DFT results

crystal & symmetry & theory & result \\
\hline
rhombohedral KBiTe$_{2}$ & R$\bar{3}$m, rhombohedral & r2SCAN+rVV10 & electron density of states mass 0.27 m_e; effective density of conduction states at 300 K 3.6e+18 per cm³; distance to the next conduction band 0.70 eV; hole mass 1.3 m_e; hole density of states mass 8.2 m_e; effective density of valence states at 300 K 5.9e+20 per cm³ \\
monoclinic GdErCl$_{6}$ & C2, monoclinic & r2SCAN+rVV10 & electron density of states mass 31 m_e; effective density of conduction states at 300 K 4.2e+21 per cm³; distance to the next conduction band of its spin 0.04 eV; distance to the conduction bottom of the other spin 0.78 eV; hole mass 1.8 m_e; hole mass within layers 4.1 m_e \\